Calculated properties

formula	symmetry	case	method	remark	result
Al2Te2IBr	Cm, no. 8	-	r2SCAN+rVV10	-	centroid of the occupied I 5p PDOS (E_VBM = 0) -1.57 eV; electron occupation of the 4p subshell per bromine atom 5.4; centroid of the occupied Br 4p PDOS (E_VBM = 0) -2.31 eV
RhGeSe	P2_1, no. 4	-	r2SCAN shifted to the HSE06 gap	-	theoretical E_onset − Eg 0.32 eV; absorption threshold for vertical transitions at α = 10 μm⁻¹ 1.12 eV; direct contribution to the absorption coefficient at 589 nm 34 per μm; maximum theoretical PV efficiency for a 0.5-micrometer-thick absorber (direct absorption only) 17.8 %
amorphous Zn73Ge27 oxide	-	-	r2SCAN with HSE06's shift	a learned potential made the glass	refractive index at 633 nm 1.931
PaIBr	C2/m, no. 12	-	r2SCAN+rVV10	-	net spin moment 0.00 Bohr magnetons per atom
Tutton salt K2Zn(SeO4)2·6H2O	-	-	r²SCAN	-	second-order elastic constant C11 37.8 GPa; second-order elastic constant C12 19.8 GPa; second-order elastic constant C13 21.4 GPa; second-order elastic constant C22 42.2 GPa; second-order elastic constant C23 16.5 GPa; second-order elastic constant C33 47.8 GPa
C24H16N8O12	P-1, no. 2	-	r2SCAN+rVV10 shifted to the HSE06 gap	-	absorption threshold for vertical transitions at α = 1 μm⁻¹ 3.17 eV; theoretical E_onset − Eg 0.13 eV; absorption threshold for vertical transitions at α = 10 μm⁻¹ 4.16 eV; direct contribution to the absorption coefficient at 589 nm 0.00 per μm; maximum theoretical PV efficiency for a 0.5-micrometer-thick absorber (direct absorption only) 1.8 %
LiWSbO6	Pbcn, no. 60	-	r²SCAN	-	dNN(W–O) 1.74 Å; dNN(Sb–O) 1.98 Å; dNN(Li–O) 2.09 Å
CaSeO4·2H2O	C2/c, no. 15	-	r2SCAN+rVV10	-	vibrational free energy at 50 K 151 meV/atom; vibrational free energy at 100 K 149 meV/atom; vibrational free energy at 200 K 141 meV/atom; vibrational free energy at 298 K 127 meV/atom; vibrational free energy at 600 K 54 meV/atom; vibrational free energy at 1000 K -88 meV/atom
V4O3F9	P1, no. 1	-	r2SCAN+U shifted to the HSE06 gap	-	static index of refraction (electronic only) 1.82; high-frequency dielectric constant ε∞ 3.32; refractive index at 589 nm 1.90; optical anisotropy Δn in the long-wavelength limit 0.497; Δn(589 nm) 0.607; Abbe coefficient 10
MgAlON	Pca2_1, no. 29	(100) slab, MgAlN termination above O	r²SCAN	-	outward displacement of the outermost Mg atoms relative to the slab centre -0.12 Å; outward displacement of the outermost Al atoms relative to the slab centre -0.32 Å; outward displacement of the outermost N atoms relative to the slab centre -0.03 Å
NiPd5Al6	Immm	-	r²SCAN	-	hyperbolic bandwidth 0.00 eV; absorptive part ε2 of the interband dielectric function averaged from 800 to 2500 nm 5.7
LiPr2(CN2)2F3	C2/c, no. 15	-	r²SCAN	4f levels left out	ΔE_hull 0.0 meV/atom; ρ 4.78 g/cm3
Ca3Si9B36C	R3m, no. 160	-	r2SCAN with spin–orbit coupling	-	intrinsic a-axis conductivity per unit relaxation time (σa/τ) at T = 900 K 9.1e-05 ×10¹⁸ per Ω m s; intrinsic electrical conductivity in the c direction divided by the relaxation time at 900 K 5e-05 ×10¹⁸ per Ω m s
Sr4MnTiO8	Cmmm, no. 65	-	r2SCAN+U	-	mean atomic volume 13.2 Å^3/atom
antiperovskite Sr3SnO	-	-	r2SCAN+rVV10	-	bulk elastic modulus 51 GPa
MgIrZn	I4mm, no. 107	-	r²SCAN	-	mean atomic volume 14.8 Å^3/atom
Ti6Ga2C	P4/mmm, no. 123	-	PET-MAD-S 1.6 (machine-learned potential)	-	elastic stiffness coefficient c44 57.85 GPa; Poisson's ratio νH in the Hill approximation 0.311; polycrystalline longitudinal elastic wave velocity vl 6.005 km/s; isotropic aggregate VS 3.142 km/s; θD from the mean sound velocity 423.6 K
W3Fe3N	Fd-3m, no. 227	copper dissolved at low concentration	r²SCAN	it replaces Fe	dissolution energy at saturation 0.35 eV; solute-induced volume change -1.0 Å³ per solute atom
Ag3TaS4	P-43m, no. 215	V_{S} center	HSE06	-	E(0/-) - E_VBM 2.68 eV; E_CBM - E(0/-) 0.10 eV
Ru2Pt	P-62m, no. 189	constrained to the Ru2Ni lattice	r2SCAN+rVV10	-	density of electronic states g(E) within roughly 0.2 eV on either side of the Fermi level 0.995 states/eV per atom
Y6Pd2Al	Immm, no. 71	-	r²SCAN	-	R(450 nm) 51 %; R(550 nm) 55 %; R(633 nm) 54 %; R(650 nm) 55 %
interface of Hg0.5Cd0.5S0.8125Te0.1875 with InAs, pseudomorphic on InAs(110)	-	-	HSE06 with spin–orbit coupling	this method failed a lab check: barrier for electrons	conduction band discontinuity ΔEc (positive if higher in InAs) 0.070 eV
PbB2Se3S	C2, no. 5	-	PBEsol	-	electron band mass 0.34 mₑ
AcMo(PO4)2	P-3, no. 147	-	r2SCAN+U	-	electron occupation of the 6d subshell per actinium atom 1.0; centroid of the occupied Ac 6d PDOS (E_VBM = 0) -4.22 eV; electron occupation of the 5f subshell per actinium atom 0.4; centroid of the occupied Ac 5f PDOS (E_VBM = 0) -3.78 eV; electron occupation of the 4d subshell per molybdenum atom 4.0; centroid of the occupied Mo 4d PDOS (E_VBM = 0) -2.56 eV
BaSrAg2S2F2	P4mm	-	r²SCAN	-	1D u_rms(Ag) at 298 K 0.154 Å; 1D u_rms(Ba) at 298 K 0.093 Å; 1D u_rms(Sr) at 298 K 0.098 Å; 1D u_rms(S) at 298 K 0.103 Å; 1D u_rms(F) at 298 K 0.106 Å
La6Ir2PtN	P2_1/c, no. 14	-	r²SCAN	-	electric field gradient Vzz at N -1.35 ×10²¹ V/m²; asymmetry parameter η of the N EFG tensor 0.75; absolute value of the nuclear quadrupole coupling constant of nitrogen 0.665 MHz; frequency of the uppermost N NQR line 0.624 MHz
Ti4Rh5In	P4/mmm, no. 123	-	r²SCAN	-	absorption cross section per unit volume of a small sphere in water from 400 to 700 nm 10 μm²/μm³; absorption cross section per unit volume of a small sphere in water from 700 to 1350 nm 5.7 μm²/μm³
Ra2NiWO6	Fm-3m, no. 225	-	r2SCAN+U shifted to the HSE06 gap	-	static index of refraction (electronic only) 2.17; high-frequency dielectric constant ε∞ 4.73; refractive index at 589 nm 2.24; Abbe coefficient 26; absorption threshold for vertical transitions at α = 1 μm⁻¹ 4.70 eV; theoretical E_onset − Eg 0.21 eV
ZrRu2RhB	P4/mmm	-	r²SCAN	-	second-order elastic constant C11 508 GPa; second-order elastic constant C12 115 GPa; second-order elastic constant C13 122 GPa; second-order elastic constant C33 507 GPa; second-order elastic constant C44 123 GPa; second-order elastic constant C66 125 GPa
IrSeI	C2/m, no. 12	-	r2SCAN+rVV10	-	ΔHf -0.23 eV per atom
AgTi2NbTe6	C2/m, no. 12	-	r²SCAN	-	ρ 6.32 g/cm3; E_hull (compound itself excluded from the hull) 70 meV/atom; cohesive energy per atom 3.82 eV per atom; DOS at EF 0.34 per eV per atom
SnS	P-1	-	r2SCAN+rVV10	-	second-order elastic constant C45 -1.1 GPa; second-order elastic constant C46 1.0 GPa; second-order elastic constant C56 1.5 GPa